When Ti3InN (100) grown on Co2FeGa (100) is calculated with r2SCAN+rVV10, the interfacial work of separation is 5.95 J m⁻², the smallest cross-interface atomic separation is 1.97 Å and the work function of the film minus that of the substrate is -0.61 eV.

When CsRb2K2P4 [C2/m] is calculated with r2SCAN+rVV10, the splitting between the top valence band and the next same-spin band is 0.50 eV.

We ran r2SCAN+U on Gd2W4O15 [P21/c] and found that its atomic volume is 16 Å³/atom.

We ran r2SCAN meta-GGA on Ni2GaSe2S [Cc] and found that its vibrational contribution to the free energy at 50 K is 34 meV atom⁻¹, its vibrational contribution to the free energy at 100 K is 30 meV atom⁻¹, its vibrational contribution to the free energy at 200 K is 11 meV atom⁻¹, its vibrational contribution to the free energy at 298 K is -18 meV atom⁻¹, its vibrational contribution to the free energy at 600 K is -148 meV atom⁻¹ and its vibrational contribution to the free energy at 1000 K is -381 meV atom⁻¹.

We ran r2SCAN+rVV10 on the U(P2S6)2(100) surface [I4_1/a] (PS-terminated, with S beneath) and found that its direction-averaged surface stress (tensile positive) is 0.2 N/m.

When Zr4GaC2 [Cmcm] is calculated with r2SCAN meta-GGA, the shear modulus μ is 103 GPa, the Young's modulus is 254 GPa, the negative ratio of transverse to axial strain is 0.23, the density ρ is 6.60 g/cc, the bulk modulus (K) is 159 GPa and the universal anisotropy index (5G_V/GR + KV/KR − 6) is 0.23.

We ran r2SCAN+rVV10 on C16H13ClFN3O2S [P-1] and found that its electric field gradient (EFG) Vzz at sulfur nuclei is 4.04 ×10²¹ V/m², its sulfur electric field gradient (EFG) asymmetry parameter is 0.16, its magnitude of e²qQ/h at the S site is 6.78 MHz, its max. NQR freq. (S) is 3.40 MHz, its electric field gradient (EFG) Vzz at chlorine nuclei is 38.1 ×10²¹ V/m² and its chlorine electric field gradient (EFG) asymmetry parameter is 0.04.

When AgSiP [R3m] is calculated with r2SCAN meta-GGA, the ΔEf is -0.1 eV per atom.

We ran r2SCAN, from the optical spectrum on CuNbTe2 [P2_1/m] and found that its intraband plasma frequency is 2.04 eV.

When Rh2CoPb [I4/mmm] (strained +1.5% in shear between [001] and [100]) is calculated with DFT (PBEsol), the net magnetization is 0.6 μ_B/atom.

We ran r2SCAN meta-GGA on Mg5Ag4Ga4 [I4/m] and found that its Ag 4d projected DOS at the Fermi level (states/eV per Ag atom) is 0.044, its Ga 4s projected DOS at the Fermi level (states/eV per Ga atom) is 0.11 and its Ga 4p projected DOS at the Fermi level (states/eV per Ga atom) is 0.38.

We ran r2SCAN meta-GGA on LaYMg17 [R3m] and found that its DOS(EF) is 0.40 per eV per atom.